Calculated properties

Mn3CoSb5 (space group P63/mmc) by r²SCAN+rVV10 -> volume of the conventional unit cell (36 atoms) 766.1 Å³, volume per atom 21.28 Å³
ThRh4B4 (space group P42/nmc) by r2SCAN -> volume of the conventional unit cell 217.1 Å³, number of atoms in the cell 18, volume per atom 12.06 Å³
ScNb2Ru3 (space group P4/mmm) by OFR2 -> volume of the conventional unit cell 94.39 Å³, number of formula units Z 1
NiAgCu2 (space group P21/m) by EAM (force field) -> volume of the conventional unit cell 106.9 Å³, number of atoms in the cell 8
ordered TiMnAl1.5Ga0.5 (space group I4mm) by PBEsol -> volume of the conventional unit cell (16 atoms) 225.9 Å³, volume per atom 14.12 Å³
SrCo4O8 (space group R-3m) by HSE06 -> volume of the conventional unit cell (hexagonal axes) 476.6 Å³, number of formula units Z 3
Sn7Si (space group P-43m) by LDA -> volume of the conventional unit cell 248.7 Å³, number of formula units Z 1
Mg2Zn2Ta2O9 (space group P-3c1) by r2SCAN -> volume of the conventional unit cell (Z = 2) 324.6 Å³, volume per atom 10.82 Å³
C4H3ON (space group P-1) by r²SCAN+rVV10 -> volume of the conventional unit cell 156.6 Å³, number of atoms in the cell 18
Zr2TaCu3 (space group P4/mmm) by PET-OMat-S (machine-learned potential) -> volume of the conventional unit cell (Z = 1) 99.55 Å³
NiPtS2 (space group Pmna) by r²SCAN+rVV10 -> volume of the conventional unit cell (Z = 4) 270.4 Å³, volume per atom 16.90 Å³
LuOs2Si2 (space group I4/mmm) by r2SCAN -> volume of the conventional unit cell (Z = 2) 163.4 Å³
Zr2Ti19Al39 (space group Pmm2) by r2SCAN -> volume of the conventional unit cell (60 atoms) 958.8 Å³
LiNbIrAl (space group F-43m) by r2SCAN -> volume of the conventional unit cell (Z = 4) 231.8 Å³
matteuccite (NaH3SO5) by PBEsol -> volume of the conventional unit cell (Z = 4) 431.0 Å³
Ba2ScAsS3O3 (space group Fmm2) by vdW-DF2 -> volume of the conventional unit cell 844.4 Å³, number of formula units Z 4